r²SCAN+rVV10 gives amorphous Si94B6 oxynitride with 82% N (remark: a learned potential made the glass) a S_vib(300 K) of 1.21 k_B per atom and a zero-point energy of 112 meV/atom. r2SCAN gives CoNdC2 [No. 9] a hull distance of 0.0 meV/atom, a DOS at the Fermi level of 0.16 per eV per atom, a Sommerfeld parameter γ from the bare DOS at EF of 1.48 mJ/(mol K²), a density ρ of 7.31 g/cm^3 and a net moment of the non-4f electrons of 0.00 μB per formula unit. r2SCAN predicts that Ga3InPt4La2 [No. 115] has a hull distance of 13 meV/atom, a cohesive energy (E_coh) of 5.18 eV per atom, a DOS at the Fermi level of 0.70 per eV per atom, a Sommerfeld parameter γ from the bare DOS at EF of 16.5 mJ/(mol K²), a density ρ of 11.31 g/cm^3 and a formation energy per atom including spin-orbit coupling of -1.008 eV per atom. r2SCAN gives V2NiPd8 [C2/m] a hull distance of 53 meV/atom, a cohesive energy (E_coh) of 4.43 eV per atom, a DOS at the Fermi level of 0.67 per eV per atom, a Sommerfeld parameter γ from the bare DOS at EF of 17.4 mJ/(mol K²) and a density ρ of 10.63 g/cm^3. PBEsol+DMFT gives Ni4CoY2Si3 [No. 115] (pressure: 4 GPa) a Sommerfeld coefficient of 40.13 mJ/(mol K²). PBEsol+DMFT gives NiCo2Si2 [No. 160] a Sommerfeld coefficient of 7.215 mJ/(mol K²). r2SCAN gives NiFeZr6 [No. 38] a hull distance of 46 meV/atom, a cohesive energy (E_coh) of 5.54 eV per atom, a DOS at the Fermi level of 1.02 per eV per atom, a Sommerfeld parameter γ from the bare DOS at EF of 19.36 mJ/(mol K²) and a density ρ of 6.84 g/cm^3. r2SCAN gives GaIn4Ag2 [No. 12] a hull distance of 39 meV/atom, a cohesive energy (E_coh) of 2.61 eV per atom, a DOS at the Fermi level of 0.37 per eV per atom, a Sommerfeld parameter γ from the bare DOS at EF of 6.16 mJ/(mol K²) and a density ρ of 7.79 g/cm^3. r²SCAN+rVV10 predicts that Ru2K4OCl10 [No. 139] has a vibrational entropy at 50 K of 82 J/(mol K), a vibrational entropy at 100 K of 221 J/(mol K), a vibrational entropy at 200 K of 437 J/(mol K), a vibrational entropy at 298 K of 586 J/(mol K), a vibrational entropy at 600 K of 867 J/(mol K) and a vibrational entropy at 1000 K of 1080 J/(mol K). r²SCAN+U gives perovskite MnNdO3 a vibrational entropy at 50 K of 6.0 J/(mol K), a vibrational entropy at 100 K of 23.5 J/(mol K), a vibrational entropy at 200 K of 65.5 J/(mol K), a vibrational entropy at 298 K of 101.5 J/(mol K), a vibrational entropy at 600 K of 178.5 J/(mol K) and a vibrational entropy at 1000 K of 240.0 J/(mol K). PBEsol+DMFT gives Mo2Ca3O7 [No. 139] (lattice parameters set to Ca3Mn2O7 values) a Sommerfeld coefficient of 20.74 mJ/(mol K²). r2SCAN gives AgSrGe2 [No. 62] a hull distance of 20 meV/atom, a cohesive energy (E_coh) of 3.54 eV per atom, a DOS at the Fermi level of 0.26 per eV per atom, a Sommerfeld parameter γ from the bare DOS at EF of 2.44 mJ/(mol K²) and a density ρ of 6.13 g/cm^3. r2SCAN gives Ir4ScSr [No. 216] a hull distance of 112 meV/atom, a cohesive energy (E_coh) of 6.22 eV per atom, a DOS at the Fermi level of 0.93 per eV per atom, a Sommerfeld parameter γ from the bare DOS at EF of 13.14 mJ/(mol K²), a density ρ of 14.04 g/cm^3 and a formation energy per atom including spin-orbit coupling of -0.507 eV per atom. r²SCAN+rVV10 predicts that ordered HgTe0.25S0.75 [No. 31] has an isochoric heat capacity CV at T = 50 K of 24.4 J/(mol K), an isochoric heat capacity CV at T = 100 K of 36.0 J/(mol K), an isochoric heat capacity CV at T = 200 K of 45.0 J/(mol K), an isochoric heat capacity CV at T = 298 K of 47.6 J/(mol K), an isochoric heat capacity CV at T = 600 K of 49.2 J/(mol K) and an isochoric heat capacity CV at T = 1000 K of 49.6 J/(mol K). PBEsol+DMFT predicts that HfTaTi2Se8 [C2/m] has a Sommerfeld coefficient of 14.00 mJ/(mol K²). r2SCAN predicts that Zn5AuTi4 [No. 12] has a hull distance of 83 meV/atom, a cohesive energy (E_coh) of 3.20 eV per atom, a DOS at the Fermi level of 0.59 per eV per atom, a Sommerfeld parameter γ from the bare DOS at EF of 14.0 mJ/(mol K²), a density ρ of 7.68 g/cm^3 and a formation energy per atom including spin-orbit coupling of -0.255 eV per atom. r²SCAN+rVV10 gives CrMnS4 [No. 10] a hull distance of 56 meV/atom, a cohesive energy (E_coh) of 4.05 eV per atom, a DOS at the Fermi level of 0.36 per eV per atom, a Sommerfeld parameter γ from the bare DOS at EF of 5.10 mJ/(mol K²) and a density ρ of 3.72 g/cm^3. r2SCAN gives Ga2BaB2O7 [No. 63] an isochoric heat capacity CV at T = 50 K of 38 J/(mol K), an isochoric heat capacity CV at T = 100 K of 89 J/(mol K), an isochoric heat capacity CV at T = 200 K of 155 J/(mol K), an isochoric heat capacity CV at T = 298 K of 197 J/(mol K), an isochoric heat capacity CV at T = 600 K of 257 J/(mol K) and an isochoric heat capacity CV at T = 1000 K of 281 J/(mol K). r²SCAN+rVV10 predicts that glassy Ge0.32Si0.26Ti0.22Ta0.2O2.1 (remark: a learned potential made the glass) has a S_vib(300 K) of 2.16 k_B per atom and a zero-point energy of 83.2 meV/atom. PBEsol+DMFT predicts that Al3CoRhIr [No. 99] has a Sommerfeld coefficient of 6.498 mJ/(mol K²). r2SCAN predicts that ZnCu8Pd2 [No. 2] has a hull distance of 54 meV/atom, a cohesive energy (E_coh) of 3.81 eV per atom, a DOS at the Fermi level of 0.30 per eV per atom, a Sommerfeld parameter γ from the bare DOS at EF of 7.8 mJ/(mol K²) and a density ρ of 9.66 g/cm^3. r²SCAN+rVV10 predicts that Eu2Br5 [P21/m] has a hull distance of 0.0 meV/atom, a cohesive energy (E_coh) of 3.87 eV per atom, a DOS at the Fermi level of 1.41 per eV per atom, a Sommerfeld parameter γ from the bare DOS at EF of 23.31 mJ/(mol K²) and a density ρ of 5.32 g/cm^3. PBEsol+DMFT predicts that In2AuNi [No. 164] has a Sommerfeld coefficient of 4.216 mJ/(mol K²). r2SCAN predicts that PtCu4Ga [P-3m1] has a hull distance of 68 meV/atom, a cohesive energy (E_coh) of 4.18 eV per atom, a DOS at the Fermi level of 0.32 per eV per atom, a Sommerfeld parameter γ from the bare DOS at EF of 4.50 mJ/(mol K²), a density ρ of 11.36 g/cm^3 and a formation energy per atom including spin-orbit coupling of -0.159 eV per atom. r2SCAN gives Ni6VSb [No. 123] a hull distance of 36 meV/atom, a cohesive energy (E_coh) of 4.53 eV per atom, a DOS at the Fermi level of 0.82 per eV per atom, a Sommerfeld parameter γ from the bare DOS at EF of 15.52 mJ/(mol K²), a density ρ of 9.27 g/cm^3 and a formation energy per atom including spin-orbit coupling of -0.138 eV per atom. r2SCAN gives Zn2AuCo [No. 123] a hull distance of 53 meV/atom, a cohesive energy (E_coh) of 2.87 eV per atom, a DOS at the Fermi level of 0.30 per eV per atom, a Sommerfeld parameter γ from the bare DOS at EF of 2.84 mJ/(mol K²), a density ρ of 11.66 g/cm^3 and a formation energy per atom including spin-orbit coupling of -0.100 eV per atom. In the lab, LiAlO2 (R-3m) shows a heat capacity of 67.83 J/(mol K) (α, 298.15 K). In the lab, LiAlO2 (phase not stated) shows a standard entropy of 53.3 J/(mol K) (298 K). harmonic phonons in HSE06 (as a correction to r²SCAN's) gives alpha-LiAlO2 [R-3m] (element: Li) an ω_upper/ω_lower of the lowest phonon gap (HSE06, 1 if none) of 1, a vibrational zero-point energy (ZPE) with the HSE06 hybrid functional of 85.0 meV/atom, a HSE06 vibrational entropy S_vib at 298 K of 46.4 J/(mol K), a lattice heat capacity at 298 K from HSE06 harmonic phonons of 67.2 J/(mol K), a Li phonon band center from HSE06 of 368 cm-1 and an average force constant of lithium (HSE06) of 60.6 N/m. r2SCAN gives In2RhNiLa [No. 129] a hull distance of 97 meV/atom, a cohesive energy (E_coh) of 4.29 eV per atom, a DOS at the Fermi level of 0.59 per eV per atom, a Sommerfeld parameter γ from the bare DOS at EF of 6.95 mJ/(mol K²) and a density ρ of 8.32 g/cm^3. r2SCAN predicts that Y3LuO6 [No. 5] has a vibrational entropy at 50 K of 11 J/(mol K), a vibrational entropy at 100 K of 46 J/(mol K), a vibrational entropy at 200 K of 130 J/(mol K), a vibrational entropy at 298 K of 203 J/(mol K), a vibrational entropy at 600 K of 358 J/(mol K) and a vibrational entropy at 1000 K of 481 J/(mol K). PBEsol+DMFT gives Ni2CoSe4 [No. 12] a Sommerfeld coefficient of 13.559 mJ/(mol K²). r2SCAN gives Ga2Ir3Sr [No. 191] a hull distance of 12 meV/atom, a cohesive energy (E_coh) of 5.36 eV per atom, a DOS at the Fermi level of 0.55 per eV per atom, a Sommerfeld parameter γ from the bare DOS at EF of 7.74 mJ/(mol K²), a density ρ of 12.55 g/cm^3 and a formation energy per atom including spin-orbit coupling of -0.534 eV per atom. PBEsol+DMFT gives Fe3TiZr2 [No. 166] a Sommerfeld coefficient of 57.828 mJ/(mol K²).